Simulation summary

DFT-PBEsol run on Li4C4Sb (space group P2_1/m) finished: unit cell volume (18 atoms) = 231.3 Å³
GFN1-xTB (tight binding) run on Si4C3Sn (space group Pm) finished: unit cell volume (8 atoms) = 109.2 Å³
DFT (r2SCAN) run on ordered Ba0.5Ca0.5 (space group P6_3/mmc) finished: unit cell volume (4 atoms) = 210.8 Å³
DFT (r2SCAN) run on Ni2AlSi3 (space group C222_1) finished: unit cell volume = 310.1 Å³, number of atoms in the cell = 24, volume per atom = 12.92 Å³
mBEEF run on LaCu2Ga (space group R-3m) finished: unit cell volume (hexagonal axes, Z = 3) = 232.2 Å³
AM05 run on FeAl2O4 (space group Fd-3m) finished: unit cell volume = 538.7 Å³, number of atoms in the cell = 56
DFT-PBE run on sodium niobate (space group R3m) finished: unit cell volume (hexagonal axes, 15 atoms) = 191.5 Å³, volume per atom = 12.76 Å³
DFT-PBE run on HfIr3Rh3As4 (space group Amm2) finished: unit cell volume (Z = 2) = 350.2 Å³, volume per atom = 15.92 Å³
DFT (r2SCAN) run on Na5Ti3O8 (space group F222) finished: unit cell volume = 686.7 Å³, number of formula units Z = 4, volume per atom = 10.73 Å³
vdW-DF2 run on PtSe2 (space group P-3m1) finished: unit cell volume (Z = 1) = 74.16 Å³
B3LYP run on Ba3V4O13 (space group C2/c) (remark: it relaxed far from the starting structure) finished: unit cell volume (80 atoms) = 1421 Å³
DFT (r2SCAN) run on Ga3PAs2 (space group P3m1) finished: unit cell volume (Z = 1) = 131.3 Å³, volume per atom = 21.88 Å³